With r²SCAN, we obtain for MgLaSi [No. 129] a cell volume V (6 atoms) of 146.2 Å³ and a volume per atom of 24.36 Å³.
Calculations on HgMg2BN3 [No. 139] with GGA-PBEsol yield a volume of the conventional unit cell of 337.0 Å³ and a number of formula units Z of 4.
Calculations on fluorite-type CrH2 with MACE-MPA-0 (machine-learned potential) (remark: not the ground state) yield a volume of the unit cell (Z = 4) of 69.23 Å³.
Calculations on LiBaAlSb2 [I-4m2] with SOGGA11 yield a volume of the conventional unit cell of 283.3 Å³ and a number of atoms in the cell of 10.
With GGA-PBEsol, we obtain for Sr5BaSSe3Te2 [No. 8] a unit-cell volume of 770.8 Å³ and a number of atoms in the cell of 24.
With r²SCAN-L, we obtain for YCuSn [P63mc] a conventional cell volume of 129.6 Å³ and a number of formula units Z of 2.
Calculations on Si16C15O [No. 6] with r²SCANh yield a unit cell volume (32 atoms) of 333.1 Å³ and a volume per atom of 10.41 Å³.
With GGA-PBEsol, we obtain for ordered Ge0.5Sn0.5Se0.5Te0.5 [No. 166] a conventional cell volume (hexagonal axes) of 623.8 Å³ and a number of atoms in the cell of 24.
Calculations on ordered VSe0.5Te1.5 [No. 164] with PBE+D3(BJ) yield a unit-cell volume of 273.0 Å³ and a number of atoms in the cell of 12.
With r²SCAN, we obtain for Y2SbTe2S [No. 164] a cell volume V of 169.0 Å³, a number of formula units Z of 1 and a volume per atom of 28.17 Å³.
With SevenNet-l3i5 (machine-learned potential), we obtain for AuRb2F [No. 166] a unit cell volume (hexagonal axes) of 406.0 Å³ and a number of atoms in the cell of 12.
Calculations on Hg3Cd2S3Se2 [No. 44] with HSE yield a volume of the conventional unit cell of 542.7 Å³ and a number of formula units Z of 2.
Calculations on V2NiS4 [No. 164] with r²SCAN+rVV10 yield a unit cell volume of 104.4 Å³ and a number of formula units Z of 1.
With r²SCAN+U, we obtain for Ba2Pb2CuFeO6 [Pnc2] a conventional cell volume (24 atoms) of 406.3 Å³.
With r²SCAN, we obtain for zinc-blende AlAs [F-43m] a volume of the conventional unit cell (Z = 4) of 183.0 Å³ and a volume per atom of 22.87 Å³.
Calculations on Ga5Cu2Ti [No. 139] with r²SCAN yield a cell volume V of 229.6 Å³ and a number of formula units Z of 2.
Calculations on Ba4TeSe3 [R-3m] with DFT-LDA yield a conventional cell volume (hexagonal axes) of 855.5 Å³, a number of atoms in the cell of 24 and a volume per atom of 35.65 Å³.
Calculations on Ca2PdSi3 [P6/mmm] with r²SCAN yield a volume of the unit cell (12 atoms) of 247.1 Å³.
With vdW-DF3-opt1, we obtain for ordered In0.75Ga0.25As [No. 38] a unit cell volume (16 atoms) of 457.8 Å³.
Calculations on cubic RbGeI3 with WC yield a cell volume V of 201.6 Å³ and a number of atoms in the cell of 5.
With r²SCAN, we obtain for CdSO4 [No. 152] a cell volume V of 221.0 Å³ and a number of formula units Z of 3.
With rVV10, we obtain for n = 2 Ruddlesden–Popper Ti2Sr3O7 a volume of the unit cell (24 atoms) of 318.7 Å³ and a volume per atom of 13.28 Å³.
With GAM, we obtain for alpha-WO3 [No. 129] a conventional cell volume of 117.2 Å³, a number of formula units Z of 2 and a volume per atom of 14.65 Å³.
With r²SCAN, we obtain for SnInCu2Ag2Sc2 [No. 115] a unit-cell volume of 141.9 Å³, a number of formula units Z of 1 and a volume per atom of 17.74 Å³.